| formula | symmetry | system | method | average κ_lat (r2SCAN+vdW, 300 K) [W/(m·K)] | r2SCAN BTE phonon thermal conductivity κph in the direction of poorest heat conduction at room temperature [W/(m·K)] | anisotropy factor κ_lat(max)/κ_lat(min) at room temperature from the BTE with the r2SCAN meta-GGA | mean phonon Γ/ω at room temperature (r2SCAN BTE) [%] | wave-like tunneling fraction of the lattice thermal conductivity at room temperature from the Boltzmann transport equation with r2SCAN [%] |
|---|---|---|---|---|---|---|---|---|
| CdGa2SnP4 | I-4, No. 82 | temperature: 300 | Boltzmann equation in r2SCAN+rVV10 | 26.4 | 24.59 | 1.11 | 0.34 | 0.16 |